DFT results

With r2SCAN, we obtain for Ti4Mo3Ir (Pmmm) an imaginary part of the dielectric constant due to interband transitions at 0.5 eV of 78, an imaginary part of the dielectric constant due to interband transitions at 0.75 eV of 48, an imaginary part of the dielectric constant due to interband transitions at 1 eV of 37, an imaginary part of the dielectric constant due to interband transitions at 1.25 eV of 25, an imaginary part of the dielectric constant due to interband transitions at 1.5 eV of 23 and an imaginary part of the dielectric constant due to interband transitions at 2 eV of 22.

With r2SCAN+rVV10, we obtain for Li2InI3 (C2/m) a main component Vzz of the EFG tensor at In of -3.22 ×10²¹ V/m², an indium electric field gradient (EFG) asymmetry parameter of 0.57, a magnitude of CQ(In) of 60.1 MHz and a highest In NQR frequency of 9.74 MHz.